{"compound": "cubic K4CaU3S12", "space_group": "Im-3m", "method": "r²SCAN+rVV10", "mean Bader basin volume (K) [Å³]": 23.0, "mean Bader basin volume (Ca) [Å³]": 12.7, "mean Bader basin volume (U) [Å³]": 17.2, "mean Bader basin volume (S) [Å³]": 32.7}
{"compound": "trigonal RbAg2FeV2O8", "space_group": "P-3", "method": "r²SCAN+U", "mean Bader basin volume (Rb) [Å³]": 23.0, "mean Bader basin volume (Ag) [Å³]": 18.8, "mean Bader basin volume (Fe) [Å³]": 7.5, "mean Bader basin volume (V) [Å³]": 7.3, "mean Bader basin volume (O) [Å³]": 13.7}